Task: estimate the r2SCAN result for N2 V1 W1 (#44).
Answer: volume of the conventional unit cell 74.93 Å³ and number of formula units Z 2

Task: estimate the SevenNet-0 (machine-learned potential) result for Nb1 O6 Pb2 Sc1 (#25).
Answer: volume of the conventional unit cell 147.2 Å³ and number of atoms in the cell 10

Q: What does PBE+D3(BJ) give for In2 Se4 Zn1 (#39)?
A: The volume of the conventional unit cell is 755.9 Å³ and the number of atoms in the cell is 28.

Q: What does PBEsol give for Sn4S3Te (C2/m)?
A: The volume of the conventional unit cell is 405.5 Å³, the number of atoms in the cell is 16 and the volume per atom is 25.34 Å³.

Q: What does LDA give for Nb6 Pd1 Rh1 (#200)?
A: The volume of the conventional unit cell is 130.8 Å³, the number of formula units Z is 1 and the volume per atom is 16.35 Å³.

Task: estimate the PBE result for O4 Si1 Zr1 (#65).
Answer: volume of the conventional unit cell 126.4 Å³ and number of formula units Z 2

Task: estimate the SevenNet-l3i5 (machine-learned potential) result for Cu4 Ga2 Y1 (#139).
Answer: volume of the conventional unit cell (14 atoms) 211.0 Å³ and volume per atom 15.07 Å³

Task: estimate the r2SCAN result for Mo3Be (Pm-3n).
Answer: volume of the conventional unit cell 112.2 Å³ and number of atoms in the cell 8

Q: What does r2SCAN give for Pb3Se2Te (P-3m1)?
A: The volume of the conventional unit cell is 187.1 Å³ and the number of atoms in the cell is 6.

Q: What does LDA give for ordered Ge₀.₁₂₅Si₀.₈₇₅ (#115)?
A: The volume of the conventional unit cell is 161.9 Å³ and the number of atoms in the cell is 8.

Q: What does RPBE give for Ge3 Mo5 (#193)?
A: The volume of the conventional unit cell is 251.2 Å³ and the number of atoms in the cell is 16.

Task: estimate the r2SCAN+D3(BJ)-ATM result for Al5 S8 (#216).
Answer: volume of the conventional unit cell 952.4 Å³ and number of formula units Z 4

Q: What does PBEsol give for Ce1 O2 (#136)?
A: The volume of the conventional unit cell (Z = 2) is 92.81 Å³ and the volume per atom is 15.47 Å³.

Task: estimate the EAM (force field) result for Fe4Ni (C2/m).
Answer: volume of the conventional unit cell 113.5 Å³ and number of atoms in the cell 10

Q: What does optB88-vdW give for S3 Sb2 (#31)?
A: The volume of the conventional unit cell is 300.4 Å³ and the number of formula units Z is 2.

Task: estimate the PBEsol result for Mn1 Nd2 Re1 Sn2 (#115).
Answer: volume of the conventional unit cell 140.1 Å³, number of atoms in the cell 6 and volume per atom 23.36 Å³

Task: estimate the rVV10 result for chalcopyrite CuAlSe₂.
Answer: volume of the conventional unit cell 360.7 Å³ and number of atoms in the cell 16

Q: What does RPBE give for Al2 Ir1 Rh1 (#123)?
A: The volume of the conventional unit cell (Z = 1) is 55.34 Å³ and the volume per atom is 13.83 Å³.

Task: estimate the PET-OMAD-S (machine-learned potential) result for Au2 Cu1 Li1 Se2 (#187).
Answer: volume of the conventional unit cell 98.65 Å³, number of atoms in the cell 6 and volume per atom 16.44 Å³

Q: What does PBEsol give for Al1 Na1 O4 Sn1 (#82)?
A: The volume of the conventional unit cell is 218.6 Å³ and the number of formula units Z is 2.

Task: estimate the r2SCAN result for Co1 Sc4 (#87).
Answer: volume of the conventional unit cell (Z = 2) 209.0 Å³

Task: estimate the r2SCAN+D4 result for Cl5 O1 P1 S1 (#2).
Answer: volume of the conventional unit cell (16 atoms) 412.3 Å³ and volume per atom 25.77 Å³

Task: estimate the PBEsol result for Cd5 Mg1 S1 Se5 (#156).
Answer: volume of the conventional unit cell (Z = 1) 327.4 Å³ and volume per atom 27.29 Å³

Task: estimate the PET-OMAD-S+D3(BJ) (machine-learned potential) result for Al1 P1 Se3 (#12).
Answer: volume of the conventional unit cell 460.8 Å³ and number of formula units Z 4

Task: estimate the PBEsol result for Fe1 Sc2 Si2 (#12).
Answer: volume of the conventional unit cell 315.6 Å³ and number of atoms in the cell 20

Q: What does r2SCAN give for Au2 Cd1 Tm1 (#225)?
A: The volume of the conventional unit cell is 321.6 Å³ and the number of atoms in the cell is 16.

Task: estimate the PBE+D3(BJ) result for Al1 F4 K1 (#119).
Answer: volume of the conventional unit cell 184.4 Å³, number of atoms in the cell 12 and volume per atom 15.36 Å³

Q: What does SevenNet-0 (machine-learned potential) give for V10FeCo (I4/mmm)?
A: The volume of the conventional unit cell is 310.6 Å³, the number of formula units Z is 2 and the volume per atom is 12.94 Å³.

Q: What does r2SCAN+rVV10 give for Bi2 Ca1 Tl1 (#123)?
A: The volume of the conventional unit cell (Z = 1) is 119.0 Å³.

Task: estimate the PBEsol result for wurtzite ZnSe (P63mc).
Answer: volume of the conventional unit cell (4 atoms) 89.84 Å³

Task: estimate the PBEsol result for Cu3 Ga3 O4 S2 (#2).
Answer: volume of the conventional unit cell 157.5 Å³, number of formula units Z 1 and volume per atom 13.13 Å³

Task: estimate the r2SCAN result for O9 Pb3 Sb4 (#161).
Answer: volume of the conventional unit cell (hexagonal axes) 1814 Å³ and number of atoms in the cell 96